Simulation summary

When ordered Ba0.25Sr0.25Ca0.5S2 (P422) is calculated with DFT-r2SCAN, the unit cell volume is 280.3 Å³ and the number of atoms in the cell is 12.
When SnSi2 (tin silicide) (Pmna) is calculated with GFN1-xTB (tight binding), the unit cell volume is 298.9 Å³ and the number of atoms in the cell is 12.
We ran HSEsol on Tl2O (thallium oxide) (R-3m) and found that its unit cell volume (hexagonal axes, Z = 6) is 403.0 Å³.
We ran PET-MAD-S 1.6 (machine-learned potential) on cubic perovskite RbCdF3 and found that its unit cell volume is 85.63 Å³ and its number of atoms in the cell is 5.
We ran r2SCAN+rVV10 on ordered AlGe0.75Si0.25SbO6 (Pmm2) and found that its unit cell volume is 348.8 Å³ and its number of atoms in the cell is 36.
We ran SevenNet-0 (machine-learned potential) on K4NaCuSb2 (potassium sodium copper antimonide) (R-3m) and found that its unit cell volume (hexagonal axes) is 825.3 Å³ and its number of atoms in the cell is 24.
We ran DFT-PBEsol on C15 ScAl2 (Fd-3m) and found that its unit cell volume is 426.7 Å³ and its number of formula units Z is 8.
When ZnAlInSe4 (zinc aluminum indium selenide) (I-4) is calculated with PET-OMat-S+D3(BJ) (machine-learned potential), the unit cell volume is 349.4 Å³, the number of formula units Z is 2 and the volume per atom is 24.96 Å³.
When cubic KBH4 (F-43m) is calculated with WC, the unit cell volume (24 atoms) is 276.2 Å³.
We ran AM05 on LiGaTe2 (R3m) and found that its unit cell volume (hexagonal axes, Z = 3) is 357.1 Å³.
We ran SevenNet-l3i5 (machine-learned potential) on ordered Hf0.5Ti0.5O2 (R-3m) and found that its unit cell volume (hexagonal axes, 18 atoms) is 182.5 Å³.
When the Ba-In-Ga compound Ba10InGa (I4/mmm) is calculated with rev-vdW-DF2, the unit cell volume is 1277 Å³ and the number of formula units Z is 2.